{"compound": "minrecordite (CaZn(CO3)2)", "system": "Li_Ca, at the defect's most favorable μ limit", "method": "r2SCAN with HSE06 band edges", "remark": "further charges may be stable", "formation energy with Fermi level at valence band top (charge 0) [eV]": 1.34, "formation energy with Fermi level at valence band top (charge -1) [eV]": 2.81}
{"compound": "intermetallic PdAu3In3Sn3", "space_group": "No. 156", "method": "r²SCAN", "states at the Fermi level [per eV per atom]": 0.34}
{"compound": "RbCaUCl6", "space_group": "P-31c", "method": "r2SCAN+U", "electron mass (in the ab plane) [m_e]": 8.0}
{"compound": "Li2AsHS4", "space_group": "No. 31", "method": "HSE06", "calculated least direct gap [eV]": 3.06, "calculated band gap with spin-orbit coupling [eV]": 2.82}
{"compound": "YTiGe (yttrium titanium germanide)", "space_group": "No. 139", "method": "r²SCAN", "reflectance (450 nm) [%]": 42, "reflectance (550 nm) [%]": 48, "reflectance (633 nm) [%]": 48, "reflectance (650 nm) [%]": 48}
{"compound": "Pa2NiC2", "space_group": "I4/mmm", "method": "r²SCAN", "states at the Fermi level per eV per atom of its element (Pa 6d)": 0.25, "states at the Fermi level per eV per atom of its element (Pa 5f)": 0.66, "states at the Fermi level per eV per atom of its element (Ni 3d)": 0.22, "states at the Fermi level per eV per atom of its element (C 2p)": 0.047}
{"compound": "CsCuF3 (cesium copper fluoride)", "space_group": "No. 140", "system": "(100) surface plane, 9.7 Å thick", "method": "PBEsol", "calculated band gap [eV]": 0.0}
{"compound": "ordered Mg0.75Cd0.25Se", "space_group": "No. 215", "method": "r2SCAN+rVV10 and r2SCAN", "electron Frohlich coupling": 0.666, "electron polaron binding [meV]": 24, "electron polaron mass [m_e]": 0.22, "hole Frohlich coupling": 1.70, "hole polaron binding [meV]": 61, "hole polaron mass [m_e]": 1.8}